Formula	Symmetry	Theory	Remark	Result
Li₃Pd₂Sn	Fddd, orthorhombic	r²SCAN	-	volume of the unit cell 732.5 Å³; number of formula units Z 8
CO₂-III	Cmce, orthorhombic	r²SCAN+rVV10	-	volume of the unit cell 155.5 Å³; number of formula units Z 4
Na2O2	P-62m	MS2	-	volume of the unit cell (Z = 3) 146.0 Å³
inverse perovskite K₃AuO	-	PBE+D3(BJ)	-	volume of the unit cell 141.7 Å³; number of atoms in the cell 5
SnPbGe₂	P3m1, trigonal	HISS	-	volume of the unit cell (Z = 3) 353.3 Å³
Sc₄CuRuAg₄	Cmmm, orthorhombic	GGA-PBEsol	-	volume of the unit cell (Z = 2) 346.3 Å³
KHg₄Bi₂As	P4/mmm, tetragonal	r²SCAN	doubtful: it relaxed to a cell whose proportions differ from the given one's by over 8%	volume of the unit cell (8 atoms) 247.1 Å³
HfC2	P6/mmm	GGA-PBE	-	volume of the unit cell (3 atoms) 29.20 Å³
Sc₁₀PdAg₃	P6₃/mmc, hexagonal	r²SCAN	-	volume of the unit cell 611.0 Å³; number of atoms in the cell 28
BaLa₂MnN₄	Cmcm, orthorhombic	r²SCAN	-	volume of the unit cell 567.4 Å³; number of formula units Z 4
BAlSb2	P-4m2	vdW-DF-cx	-	volume of the unit cell 95.79 Å³; number of formula units Z 1
ZrSi₂N₄	P2₁/m, monoclinic	GGA-PBEsol	-	volume of the unit cell (Z = 2) 173.3 Å³
Ga₂B₃N₃P₂	Cm, monoclinic	PET-MAD-S 1.6 (machine-learned potential)	-	volume of the unit cell (Z = 2) 205.8 Å³
CrB-type VB	Cmcm, orthorhombic	optB88-vdW	-	volume of the unit cell (Z = 4) 72.93 Å³
Th2Mo3Si4	P21/c	r²SCAN	-	volume of the unit cell 324.2 Å³; number of formula units Z 2
MoRu₇	P6̄m2, hexagonal	WC	-	volume of the unit cell (8 atoms) 109.8 Å³
HgIn₄P₄S	R3m, rhombohedral	r²SCAN+rVV10	-	volume of the unit cell (hexagonal axes) 765.3 Å³; number of formula units Z 3; volume per atom 25.51 Å³
RaBa₃Ta₂O₉	P321, trigonal	GGA-PBEsol	-	volume of the unit cell 254.5 Å³; number of formula units Z 1
Pd₂Ag₂Al	I4/mmm, tetragonal	r²SCAN	-	volume of the unit cell (Z = 2) 155.1 Å³
Sn4NO	I41md	GGA-PBEsol	-	volume of the unit cell 520.7 Å³; number of formula units Z 4
gamma-GaSe	R3m, rhombohedral	vdW-DF-cx	-	volume of the unit cell (hexagonal axes) 302.7 Å³; number of atoms in the cell 12
CaScAu₂Pb₂	P3̄m1, trigonal	LDA	doubtful: it relaxed to a cell whose proportions differ from the given one's by over 8%	volume of the unit cell 135.2 Å³; number of atoms in the cell 6
perovskite YRuO₃	-	PET-OMat-S (machine-learned potential)	-	volume of the unit cell 232.6 Å³; number of atoms in the cell 20; volume per atom 11.63 Å³
TaWMo	Cmmm, orthorhombic	EAM (force field)	-	volume of the unit cell (12 atoms) 197.2 Å³; volume per atom 16.43 Å³
LiBeSb	P6₃mc, hexagonal	PET-MAD-S 1.6 (machine-learned potential)	-	volume of the unit cell (Z = 2) 101.1 Å³
Ba₃SrZn₃F₁₄	P31m, trigonal	GGA-PBEsol	-	volume of the unit cell (21 atoms) 307.8 Å³
DyMgCo	Cmcm	r²SCAN	-	volume of the unit cell 260.0 Å³; number of atoms in the cell 12
MoNAs	Cmc2₁, orthorhombic	PET-MAD-S 1.6 (machine-learned potential)	-	volume of the unit cell 149.3 Å³; number of atoms in the cell 12
Fe₄CoPdMn₂	I4/mmm, tetragonal	PET-OMat-S (machine-learned potential)	-	volume of the unit cell 188.0 Å³; number of atoms in the cell 16
Er₅Ru₂Zn₂	I4/mmm, tetragonal	r²SCAN	-	volume of the unit cell 384.1 Å³; number of atoms in the cell 18
Rb₂NaRhCl₆	P3̄m1, trigonal	PET-OMAD-S (machine-learned potential)	-	volume of the unit cell (10 atoms) 280.1 Å³
BaGaBO3F2	P-62c	GGA-PBEsol	-	volume of the unit cell (Z = 2) 195.8 Å³